Q: What does DFT-r2SCAN give for LaCu3Au2 (P6/mmm)?
A: The resistivity times mean free path along worst axis is 14.3 ×10⁻¹⁶ Ω m².

Q: What does DFT-r2SCAN give for Mn2Fe4GeSi (R-3m)?
A: The resistivity times mean free path along worst axis is 25.4 ×10⁻¹⁶ Ω m².

Q: What does DFT-r2SCAN give for Ca2LaAg (P4mm)?
A: The resistivity times mean free path along worst axis is 44.9 ×10⁻¹⁶ Ω m² and the spin polarisation of current is -3 %.

Task: estimate the r2SCAN+rVV10 result for Zr4SiTe5 (C2/m).
Answer: resistivity times mean free path along worst axis 87.7 ×10⁻¹⁶ Ω m²

Task: estimate the DFT-r2SCAN result for Ti2NiPdCu2Ga2 (P-4m2).
Answer: resistivity times mean free path along worst axis 20.7 ×10⁻¹⁶ Ω m²

Q: What does DFT-r2SCAN give for HfZrGa (Fmmm)?
A: The resistivity times mean free path along worst axis is 20.0 ×10⁻¹⁶ Ω m².

Q: What does DFT-r2SCAN give for Ba2Mg4GeSi3 (P-4m2)?
A: The resistivity times mean free path along worst axis is 993 ×10⁻¹⁶ Ω m².

Q: What does DFT-r2SCAN give for TbPdGe (Imm2)?
A: The resistivity times mean free path along worst axis is 56.8 ×10⁻¹⁶ Ω m².